cubic ZrRh$_3$(100)/tetragonal SnO(001) stack by r2SCAN+rVV10 (remark: this method failed a lab check: work of separation) -> work of separation 2.31 J/m²
Pb5SnS6 (space group C2/m) by r2SCAN+rVV10 -> formation energy -0.63 eV/atom
Ba3ThSe5S2 (space group Imm2), Se vacancy, site 4d at 0 0.4 0.62, in the growth that favours it most by r2SCAN+rVV10 with HSE06 band edges (remark: further charges may be stable) -> formation energy with Fermi level at valence band top (charge 0) 0.64 eV
yttrium carbonate (Y$_2$(CO$_3$)$_3$) (space group I2$_1$3, #199), nitrogen replacing oxygen, Wyck. 24c, x/a = 0.0, y/b = 0.37, z/c = 0.27 by r2SCAN with HSE06 band edges -> emission width at 300 K (electron capture at charge 0) 0.91 eV